Simulation summary

intermetallic Hf2ScRu4In (space group P2/m) | PET-OMat-S (machine-learned potential) | unit cell volume (16 atoms) 268.6 Å³
gallium indium oxide GaInO3 (space group R3c) | r2SCAN | volume of the conventional unit cell (hexagonal axes) 331.8 Å³ | number of atoms in the cell 30
intermetallic La3Au3Bi4 (space group I-43d) | r2SCAN | unit cell volume (Z = 4) 1124 Å³
Al5P2As2Sb (space group R3m) | PBEsol | unit-cell volume (hexagonal axes, 30 atoms) 692.2 Å³
potassium lithium tantalum oxide KLi4TaO5 (space group P-1) | MACE-MPA-0 (machine-learned potential) | conventional cell volume (22 atoms) 252.2 Å³
TiO2 (space group C2/m) | SevenNet-l3i5 (machine-learned potential) | unit-cell volume 217.3 Å³ | number of formula units Z 6 | volume per atom 12.07 Å³
scandium orthovanadate (space group P6422) | PBE | cell volume 379.4 Å³ | number of atoms in the cell 18
B2 HfRu (space group Pm-3m) | PBE | unit-cell volume (2 atoms) 34.17 Å³